DFT results

When La3RhTe2 in I4/mmm (on the lattice of La3RhSe2) is calculated with r2SCAN+SOC, the DOS within ~0.2 eV of EF is 0.734 states/eV per atom. When AlCuPdIr in F-43m ([110] axis strained uniaxially by -1%) is calculated with DFT-HSE06, the DOS within ~0.2 eV of EF is 0.268 states/eV per atom, the avg. Fermi velocity vF is 7.429 10⁵ m/s, the E_strain is 1.014 meV atom⁻¹ and the uniaxial normal stress (compression negative) is -2.280 GPa. When a SnAu2Y2(100) slab in P4_2/mnm (thickness t = 11.7 Å) is calculated with DFT-HSE06 (remark: doubtful), the DOS within ~0.2 eV of EF is 0.495 states/eV per atom. We ran DFT-HSE06 on CuAuCa4 in I422 (+2% equibiaxial strain in (001)) and found that its DOS within ~0.2 eV of EF is 0.595 states/eV per atom, its E_strain is 3.897 meV atom⁻¹ and its avg. in-plane stress (+ = tension) is 0.890 GPa. When Al2Ti in Cmmm (+0.75% equibiaxial strain in (100)) is calculated with vdW-DF2, the DOS within ~0.2 eV of EF is 0.468 states/eV per atom, the E_strain is 1.159 meV atom⁻¹ and the avg. in-plane stress (+ = tension) is 1.443 GPa. We ran DFT-r2SCAN on a GaIn2Mg5(100) slab in I4/mmm (thickness t = 8.9 Å) (remark: doubtful) and found that its DOS within ~0.2 eV of EF is 0.360 states/eV per atom. When Pt2Mo5Ti in P-4m2 is calculated with DFT-HSE06, the DOS within ~0.2 eV of EF is 0.787 states/eV per atom. When Bi2Se3 in R-3m (external pressure of 2 GPa) is calculated with TASK, the DOS within ~0.2 eV of EF is 0.131 states/eV per atom. We ran DFT-PBEsol on PbNbO3 in Pm-3m (on the lattice of PbTiO3) and found that its DOS within ~0.2 eV of EF is 0.361 states/eV per atom. When D022 Pd3Ta (-1.5% equibiaxial strain in (001)) is calculated with DFT-PBEsol, the DOS within ~0.2 eV of EF is 0.345 states/eV per atom, the avg. Fermi velocity vF is 5.403 10⁵ m/s, the E_strain is 7.895 meV atom⁻¹ and the avg. in-plane stress (+ = tension) is -5.783 GPa. When Ga2In2N3Sb in R3m (external pressure of 4 GPa) is calculated with SOGGA11, the DOS within ~0.2 eV of EF is 0.166 states/eV per atom. We ran DFT-HSE06 on InAs in Fm-3m (on the lattice of InSb) and found that its DOS within ~0.2 eV of EF is 0.594 states/eV per atom and its avg. Fermi velocity vF is 8.895 10⁵ m/s. When ScLa2Ge2 in Immm is calculated with optB86b-vdW, the DOS within ~0.2 eV of EF is 0.974 states/eV per atom. We ran v2-sregTM on a MoCrAs2(010) slab in Pmc2_1 (thickness t = 18.7 Å) and found that its DOS within ~0.2 eV of EF is 0.823 states/eV per atom. We ran r2SCAN+rVV10 on CaNiAg in Imma and found that its DOS within ~0.2 eV of EF is 0.452 states/eV per atom. When the (11-20) surface of SrPdP in P-6m2 (10.2 Å film) is calculated with DFT-HSE06, the DOS within ~0.2 eV of EF is 0.419 states/eV per atom.